DFT results

crystal  space group  method  density [g/cm³]  N(E_F) [per eV per atom]
trigonal MoIn₂S₂  P3m1  GGA-PBEsol  6.19  0.21